Simulation summary

| Compound | Symmetry | System | Theory | Remark | Result |
|---|---|---|---|---|---|
| langasite-type Ba<sub>3</sub>Fe<sub>3</sub>NbSi<sub>2</sub>O<sub>14</sub> | - | neutral Nb vacancy defect (Vac<sub>Nb</sub>), μ_Nb at the Nb-rich limit | r²SCAN+U | - | change of net moment -1 μB |
| rhombohedral Mg<sub>3</sub>RuO<sub>6</sub> | R-3 | - | DFT (r2SCAN) | - | log moment slope with log volume 0.06; hydrostatic bulk modulus 144 GPa |
| In3GaN4 | Cm | In vacancy, site 2a at 0 0 0, in equilibrium with the phases into which the crystal would decompose | r²SCAN with HSE06 band edges | further charges may be stable | formation energy with Fermi level in mid gap 4.02 eV |
| brownmillerite Sr<sub>2</sub>In<sub>2</sub>O<sub>5</sub> | - | hole-type charge carriers | r²SCAN + spin-orbit coupling | - | highest power factor over relaxation time (300 K) 7.6 ×10¹⁰ W/(m K² s); highest power factor over relaxation time (600 K) 14 ×10¹⁰ W/(m K² s); highest power factor over relaxation time (900 K) 20 ×10¹⁰ W/(m K² s) |
| antiperovskite Ca<sub>3</sub>SnO | Pm-3m | +1.5% biaxial strain parallel to (111) | optB88-vdW | - | lowest optical phonon at the zone centre (negative if imaginary) 102.5 cm⁻¹ |
| orthorhombic Y<sub>2</sub>FeRh<sub>2</sub>Ir<sub>2</sub>B<sub>4</sub> | Fmmm | - | DFT (r2SCAN) | - | formation energy -0.7 eV/atom |
| monoclinic RbCdNpTe<sub>3</sub> | P2<sub>1</sub>/m | - | r²SCAN+rVV10 | - | mean Bader charge (Rb) 0.80 e; mean Bader charge (Cd) 0.50 e; mean Bader charge (Np) 1.66 e; mean Bader charge (Te) -0.99 e |
| Ba3Dy2P4S16 | Pbcn | on the r2SCAN structure | CAM-B3LYP | 4f levels left out | calculated least direct gap 6.33 eV |
| monoclinic PdTeBr | C2/m | - | GW (G₀W₀@HSE06) | - | calculated band gap 1.4 eV |
| orthorhombic La<sub>8</sub>Ga<sub>2</sub>Al | Immm | - | DFT (r2SCAN) | - | colour CIELAB (L*) 85; colour CIELAB (a*) 0.00; colour CIELAB (b*) 1; colour CIELAB (C*) 1 |
| AgSnO(AsO₄) | C2/c | inner-shell 1s electrons of O atoms, reference: IrO2, in space group 136 | DFT (r2SCAN) | - | binding energy from the valence band top 530.05 eV; binding energy shift 0.05 eV; initial state part of the shift -1.71 eV; screening part of the shift 1.76 eV |
| Ca2YAu3 | Cmmm | - | DFT (r2SCAN) | - | states at the Fermi level 0.58 per eV per atom |
| orthorhombic hexaborane (B<sub>6</sub>H<sub>10</sub>) | Cmc2<sub>1</sub> | - | r²SCAN+rVV10 | - | elastic constant (C11) 13.7 GPa; elastic constant (C12) 4.5 GPa; elastic constant (C13) 4.5 GPa; elastic constant (C22) 14.3 GPa; elastic constant (C23) 6.2 GPa; elastic constant (C33) 14.0 GPa |
| monoclinic Cs<sub>2</sub>Ce<sub>2</sub>MgSe<sub>6</sub> | C2/m | - | r²SCAN+rVV10 shifted to the HSE06 gap | - | refractive index at 589 nm (perpendicular to the ab plane) 2.46; refractive index at 589 nm (along b) 3.12; refractive index at 589 nm (along a) 3.14 |
| orthorhombic Y<sub>3</sub>VO<sub>6</sub> | Cmc2<sub>1</sub> | - | hybrid DFT (HSE06) | the magnetic order is undecided | largest atomic moment 1.45 μB; magnetisation 0.17 T; lead of parallel spins over the best other order 0.0 meV per magnetic atom |
| monoclinic TiGeRuO<sub>6</sub> | P2<sub>1</sub>/c | - | r²SCAN+U | - | largest atomic moment 1.14 μB; magnetisation 0.00 T; lead of parallel spins over the best other order -63 meV per magnetic atom |
| triclinic Gd<sub>2</sub>Zn(SO<sub>4</sub>)<sub>2</sub>(TeO<sub>3</sub>)<sub>2</sub> | P-1 | - | DFT (r2SCAN) | - | sizes of spin moments (with spin-orbit coupling, Gd) 6.84 μB; net spin moment (with spin-orbit coupling) 13.94 μB per formula unit |
| rhombohedral Sc<sub>2</sub>CrZrS<sub>6</sub> | R3 | - | DFT (r2SCAN) | - | plasma frequency 1.36 eV; rms Fermi velocity 2.20 ×10⁵ m/s; resistivity times mean free path 62.0 ×10⁻¹⁶ Ω m²; lowest plasma frequency 1.22 eV; highest plasma frequency 1.59 eV; resistivity times mean free path along best axis 46.2 ×10⁻¹⁶ Ω m² |
| monoclinic Sr<sub>2</sub>Zn<sub>3</sub>(PO<sub>4</sub>)<sub>2</sub>(TeO<sub>3</sub>)<sub>2</sub> | P2<sub>1</sub>/c | (010) surface plane | DFT (r2SCAN) | - | surface energy 0.7 J/m2 |
| orthorhombic CsYZnSe<sub>3</sub> | Cmcm | - | r²SCAN+D3(BJ)-ATM+SOC | doubtful: it includes the strain energy of another functional's geometry | formation energy -1.7 eV/atom |
| tetragonal SrIr<sub>2</sub>Sn<sub>2</sub> | I4/mmm | - | DFT (r2SCAN) | - | absorption of a small sphere in water (400 to 700 nm) 16 μm²/μm³; absorption of a small sphere in water (700 to 1350 nm) 7.4 μm²/μm³ |
| Bi3InS6 | R3m | - | rVV10 | - | lowest optical phonon at the zone centre (negative if imaginary) 19.64 cm⁻¹ |
| monoclinic In<sub>2</sub>ThSe<sub>3</sub> | P2<sub>1</sub>/m | - | r²SCAN+rVV10 | - | magnetic moment 0.0 μB/atom |
| monoclinic Ag<sub>2</sub>Rh<sub>3</sub>O<sub>8</sub> | C2/m | - | DFT (r2SCAN) | - | nearest neighbours (Rh–O) 1.93 Å; nearest neighbours (Ag–O) 2.21 Å |